First-principles data

HfZrTi2Se8 [#12], 2D sheet, layer count 1 by r²SCAN+rVV10 -> cleavage energy 0.33 J m⁻²